First-principles data

HfIrSi [Pnma]; r²SCAN; conventional cell volume (Z = 4) 188.3 Å³; volume per atom 15.69 Å³
Na2CoGaO4 [P-3m1]; PBE; conventional cell volume 81.86 Å³; number of formula units Z 1; volume per atom 10.23 Å³
rhombohedral Hg₇S₅Se₂ [R3m]; PBEsol; conventional cell volume (hexagonal axes) 1112 Å³; number of atoms in the cell 42
D0c AlPt₃; PBEsol; conventional cell volume 232.7 Å³; number of atoms in the cell 16; volume per atom 14.54 Å³
monoclinic NbTa₃As₄Se₄ [C2]; HSE06; conventional cell volume 446.7 Å³; number of atoms in the cell 24
tetragonal tungsten disilicide; PBE; conventional cell volume (Z = 2) 82.25 Å³
trigonal SnSi₅ [P3m1]; GFN1-xTB (tight binding); conventional cell volume (6 atoms) 140.5 Å³
La2SbO2 [I4/mmm]; r²SCAN; conventional cell volume 230.1 Å³; number of formula units Z 2
orthorhombic MoRuCN [Amm2]; HISS; conventional cell volume (Z = 4) 157.8 Å³; volume per atom 9.863 Å³
NaWOH3 [P-1]; PBE; conventional cell volume 131.6 Å³; number of formula units Z 2
monoclinic As₂Te₂S [P2₁/c]; r2SCAN+rVV10; conventional cell volume 564.8 Å³; number of atoms in the cell 20
Ti16O31 [Amm2]; r2SCAN+U; conventional cell volume 1015 Å³; number of atoms in the cell 94
hexagonal Nb₃WC₄ [P6̄m2]; PBEsol; conventional cell volume (Z = 1) 88.51 Å³; volume per atom 11.06 Å³
tetragonal SnAg₃ [I4/mmm]; PET-OMat-S (machine-learned potential); conventional cell volume (8 atoms) 155.6 Å³
tetragonal SnSrBaO₄ [I4mm]; r²SCAN; conventional cell volume (Z = 2) 219.2 Å³; volume per atom 15.66 Å³
cubic Pb₂TiSrO₆ [F4̄3m]; HSE06; conventional cell volume 535.2 Å³; number of formula units Z 4; volume per atom 13.38 Å³
triclinic Sn₇Ti₃ScSbO₁₆ [P1]; r²SCAN; conventional cell volume 437.9 Å³; number of atoms in the cell 28
stannite-type ZnCu₂GeTe₄; r²SCAN; conventional cell volume 435.2 Å³; number of formula units Z 2
rhombohedral SnCd₄SSe₄ [R3m]; r²SCAN; conventional cell volume (hexagonal axes) 697.0 Å³; number of atoms in the cell 30
Hf2MnCo3 [R-3m]; PET-OMat-S (machine-learned potential); conventional cell volume (hexagonal axes, 18 atoms) 247.0 Å³
triclinic ZrAu₂Cs₂S₃Se [P1]; optB88-vdW; conventional cell volume (9 atoms) 265.3 Å³
tetragonal ZnAg₂Br₄ [I4̄]; r2SCAN+SOC; conventional cell volume 411.9 Å³; number of formula units Z 2
CsCl-type RuHf; PBE; conventional cell volume 34.17 Å³; number of formula units Z 1
rhombohedral Ag₅Pt₃ [R3̄m]; PBEsol; conventional cell volume (hexagonal axes, 24 atoms) 379.6 Å³